compound & symmetry & case & theory & remark & result \\
\hline
HfSiO$_4$ & I4$_1$/amd & P on the Si site adjacent to Y on the Hf site & hybrid DFT (HSE06) & - & binding energy (positive if they attract) (Fermi level at the valence band's top) 0.19 eV; binding energy (positive if they attract) (Fermi level at mid-gap) 0.49 eV; binding energy (positive if they attract) (between neutral defects) 6.85 eV \\
Mg$_2$FeNi$_5$B$_2$ & P4/mbm & - & DFT (r2SCAN) & - & calculated band gap 0.00 eV \\
Ca$_2$CoF$_7$ & Pnma & - & hybrid DFT (HSE06) & - & calculated least direct gap 4.38 eV \\
HgZnSSe & Pmm2 & - & DFT (r2SCAN) & - & density 6.468 g/cm³; mean distance to the nearest neighbour 2.439 Å; lattice constant a 4.034 Å; lattice constant b 4.090 Å; lattice constant c 5.867 Å; mean distance from the Hg site to its 4 nearest neighbours 2.608 Å \\
CaCuSF & P4/nmm & - & DFT (r2SCAN) & - & bulk modulus 83 GPa \\
IrNiGe2Si2 & R-3m & - & vdW-DF3-opt1 & - & density of states within about 0.4 eV of the Fermi level 0.329 states/eV per atom \\
Zn$_2$(SeO$_4$)(TeO$_3$) & P2$_1$ & - & DFT (r2SCAN) & - & bulk over shear modulus 2.03; longitudinal sound speed 4.05 km/s; transverse sound speed 2.21 km/s; mean sound speed 2.46 km/s; Debye temperature 307 K; minimum lattice thermal conductivity 0.83 W/(m K) \\
B20 RuGe & P213 & - & r2SCAN+D3 & - & volume 14.1 Å³ per atom \\
Y$_2$PdAu$_3$Al$_4$ & P$\bar{4}$m2 & - & DFT (r2SCAN) & - & reflectance (450 nm) 42 %; reflectance (550 nm) 50 %; reflectance (633 nm) 60 %; reflectance (650 nm) 60 % \\
Sb$_2$AsS$_2$ & C2/m & Br on the S site, 4i site at (0.2, 0, 0.74), under the growth conditions most favorable for the defect & r2SCAN+rVV10 with HSE06 band edges & further charges may be stable & formation energy with Fermi level in mid gap 0.51 eV \\
Tl$_2$ScSbTe$_4$ & P2/m & - & r2SCAN+rVV10 & - & energy above hull 2 meV/atom; cohesive energy 3.38 eV/atom; density 6.96 g/cm³; formation energy with spin-orbit coupling -0.623 eV/atom \\
Hf$_6$C$_3$ON$_2$ & C2/m & - & DFT (r2SCAN) & - & electrons per atom (filled shells, Hf 5d) 2.5; band centre from the Fermi level (filled shells, Hf 5d) -4.44 eV; electrons per atom (filled shells, C 2p) 3.4; band centre from the Fermi level (filled shells, C 2p) -4.05 eV; electrons per atom (filled shells, O 2p) 4.9; band centre from the Fermi level (filled shells, O 2p) -7.08 eV \\
Hf$_2$GeP & P6$_3$/mmc & - & DFT (r2SCAN) & - & calculated band gap 0.00 eV \\
Ru$_2$NiAl$_3$ & P$\bar{3}$m1 & (0001) biaxial strain, ε = +3% & DFT (r2SCAN) & - & strain normal to the (0001) plane -1.468 % \\
CrVS$_4$ & P$\bar{6}$m2 & at a temperature of 600 K & r2SCAN+rVV10 & - & cubic forces at classical thermal displacements percent of harmonic 19; four phonon percent of heat carrying phonons scattering 6; tunnelling percent of conductivity 0.00 \\
Sc$_2$Ti$_2$N$_3$ & C2/m & - & DFT (r2SCAN) & - & superconducting gap 0.025 meV; gap spread 190 %; London penetration depth 86 nm; coherence length 1800 nm; Sommerfeld coefficient with phonon enhancement 9.0 mJ/(K² mol of formula units); states of both spins at Fermi level 0.41 per eV per atom \\
Al$_4$NP$_3$ & Amm2 & cell parameters taken from Ga$_4$NP$_3$ & HSE12 & - & calculated smallest direct gap 0.741 eV \\
Rh$_4$AlSi$_3$ & R3 & - & DFT (r2SCAN) & - & plasma frequency 3.05 eV; rms Fermi velocity 2.76 ×10⁵ m/s; resistivity times mean free path 15.5 ×10⁻¹⁶ Ω m²; lowest plasma frequency 3.00 eV; highest plasma frequency 3.14 eV; resistivity times mean free path along best axis 14.6 ×10⁻¹⁶ Ω m² \\
C$_{12}$H$_{14}$O$_3$ & P$\bar{1}$ & - & r2SCAN+rVV10 & - & electron mass (at 6° from b) 2.8 m_e; electron mass (at 13° from [101]) 21 m_e; electron mass (at 18° from [10−1]) 29 m_e \\
Cd$_3$ZnS$_3$Te & P3m1 & at a pressure of 4 GPa & hybrid DFT (HSE06) & - & calculated smallest direct gap 0.696 eV \\
AgAuTe & C2/m & S on the Te site, 25% S doping & HSE03 & doubtful: it relaxed to a cell whose proportions differ from the given one's by over 8% & density of states within about 0.4 eV of the Fermi level 0.056 states/eV per atom \\
Ba$_2$Lu$_2$O$_5$ & Ima2 & - & DFT (r2SCAN) & signs depend on the cell's orientation & piezoelectric strain coefficient (d15) -4.6 pC/N; piezoelectric strain coefficient (d24) -1.3 pC/N; piezoelectric strain coefficient (d31) -7.7 pC/N; piezoelectric strain coefficient (d32) 0.8 pC/N; piezoelectric strain coefficient (d33) 3.6 pC/N \\
Sr$_3$Pd$_4$In$_4$ & I$\bar{4}$3m & - & DFT (r2SCAN) & metallic, and in good metals electrons carry most of the heat & bulk over shear modulus 3.04; longitudinal sound speed 3.76 km/s; transverse sound speed 1.80 km/s; mean sound speed 2.02 km/s; Debye temperature 204 K; minimum lattice thermal conductivity 0.47 W/(m K) \\
TlBaBr3 & Cmcm & - & DFT (r2SCAN) & - & r2SCAN gap without the coupling 3.96 eV \\